Calculated properties

r2SCAN+rVV10 gives Co2Al2S5 [I-4, no. 82] a unit cell volume of 2504 Å³ and a number of formula units Z of 16.
r2SCAN gives Ni2Pd4CuZn [P4/mmm] a unit cell volume (8 atoms) of 106.5 Å³ and a volume per atom of 13.31 Å³.
r2SCAN+SOC gives SnSi4 [C2/m, no. 12] a unit cell volume of 453.1 Å³, a number of formula units Z of 4 and a volume per atom of 22.66 Å³.
BEEF-vdW gives CaMg5P4 [P-3m1, no. 164] a unit cell volume (Z = 1) of 207.5 Å³.
r2SCAN+rVV10 gives C7H9NO2 [P-1, no. 2] a unit cell volume of 307.8 Å³ and a number of atoms in the cell of 38.
r2SCAN gives SrPd [Cmcm, no. 63] a unit cell volume (Z = 4) of 217.1 Å³ and a volume per atom of 27.14 Å³.
PET-MAD-S 1.6 (machine-learned potential) predicts that Hf2Zr2Pt3Au [P1, no. 1] has a unit cell volume of 308.3 Å³, a number of formula units Z of 2 and a volume per atom of 19.27 Å³.
r2SCAN+D3 gives Pb3Bi(PO4)3 [Cc, no. 9] a unit cell volume (Z = 4) of 1111 Å³ and a volume per atom of 14.62 Å³.
PBEsol predicts that SnPbZrTiO6 [Imm2, no. 44] has a unit cell volume of 267.2 Å³ and a number of formula units Z of 2.
MACE-MPA-0 (machine-learned potential) predicts that Cu2HgGeS4 [C2, no. 5] has a unit cell volume of 329.5 Å³, a number of formula units Z of 2 and a volume per atom of 20.60 Å³.
HSE06 gives ScOsO4 [I41md, no. 109] a unit cell volume of 272.4 Å³ and a number of atoms in the cell of 24.
PBEsol+D3(BJ) predicts that AlGaPBi [Cc, no. 9] has a unit cell volume of 394.5 Å³ and a number of formula units Z of 4.
r2SCAN+rVV10 predicts that K2ReBr4F2 [C2/m, no. 12] has a unit cell volume of 468.0 Å³ and a number of atoms in the cell of 18.
MACE-MPA-0 (machine-learned potential) predicts that AgPtCu2Al8 [C222, no. 21] has a unit cell volume (Z = 2) of 384.1 Å³.
SevenNet-0 (machine-learned potential) predicts that Mg2Hf7O16 [R-3, no. 148] has a unit cell volume (hexagonal axes, 75 atoms) of 901.3 Å³ and a volume per atom of 12.02 Å³.
r2SCAN predicts that LiSr2Mg2GaN4 [C2/m, no. 12] has a unit cell volume of 545.6 Å³ and a number of atoms in the cell of 40.
GFN1-xTB (tight binding) predicts that InP has a unit cell volume (Z = 4) of 213.4 Å³.
PBEsol predicts that Ba2SrSn3O9 [P4/mmm, no. 123] has a unit cell volume of 207.4 Å³, a number of formula units Z of 1 and a volume per atom of 13.83 Å³.
PET-OMat-S (machine-learned potential) predicts that Cd4STe3 [P3m1, no. 156] has a unit cell volume (8 atoms) of 269.3 Å³.
PET-OMat-S (machine-learned potential) predicts that V3Co2Ga3 [P-62m] has a unit cell volume (8 atoms) of 106.4 Å³.
vdW-DF-cx predicts that Li4Pd3 [I4/mmm] has a unit cell volume (14 atoms) of 186.6 Å³.
r2SCAN gives Cu9In2Sn [P-3m1] a unit cell volume (Z = 1) of 167.1 Å³.
r2SCAN predicts that Zr2Cu5 [R-3m] has a unit cell volume (hexagonal axes, Z = 3) of 315.2 Å³ and a volume per atom of 15.01 Å³.
MACE-MPA-0 (machine-learned potential) predicts that Sc2Ag5 [I4/mmm] has a unit cell volume (Z = 2) of 275.6 Å³.